Compound  Symmetry  System  Functional  Result
Mg2BeS3  No. 9  [010]–[001] shear strain: +4.5%  GGA-PBEsol  lowest zone-centre optic mode frequency (negative when imaginary) 90.11 cm^-1; ⟨ε_∞⟩ 4.609; directionally averaged long-wavelength refractive index 2.147
Hf3Pt2  P-3m1  -  HSE06  lowest zone-centre optic mode frequency (negative when imaginary) 51.57 cm^-1
Heusler YCu2In  -  -  r²SCAN  lowest zone-centre optic mode frequency (negative when imaginary) 103.5 cm^-1
ZrIr2SSe5  No. 8  -  r²SCAN+rVV10  lowest zone-centre optic mode frequency (negative when imaginary) 72.00 cm^-1
AgInSe2 (silver indium selenide)  No. 160  -  GGA-PBEsol  lowest zone-centre optic mode frequency (negative when imaginary) 29.20 cm^-1
RaSnF6  No. 148  external pressure of 12 GPa  GGA-PBEsol  lowest zone-centre optic mode frequency (negative when imaginary) 117.0 cm^-1; ⟨ε_∞⟩ 2.720; directionally averaged long-wavelength refractive index 1.649; n_e − n_o 0.033
TaP (tantalum phosphide)  No. 109  uniaxially strained by -1.6% along [110]  PET-MAD-S 1.6+D3(BJ) (machine-learned potential)  lowest zone-centre optic mode frequency (negative when imaginary) 134.1 cm^-1
Mn2OSe  No. 156  external pressure of 1 GPa  HSE06  lowest zone-centre optic mode frequency (negative when imaginary) 60.49 cm^-1
Ti6N  P-31m  +1% biaxial strain in the (0001) plane  GGA-PBEsol  lowest zone-centre optic mode frequency (negative when imaginary) 159.6 cm^-1
1T-HfS2  P-3m1  at 4 GPa  PET-OMAD-S+D3(BJ) (machine-learned potential)  lowest zone-centre optic mode frequency (negative when imaginary) 169.6 cm^-1
Ag2CdSiSe2Te2  No. 42  -  GGA-PBEsol  lowest zone-centre optic mode frequency (negative when imaginary) 22.79 cm^-1; Tr(κ_L)/3 at 300 K 0.808 W/(m K); average lattice thermal conductivity of the isotopically pure crystal at 300 K 0.812 W/(m K)
In2Al2N3As  No. 25  -  HSE06  lowest zone-centre optic mode frequency (negative when imaginary) 70.26 cm^-1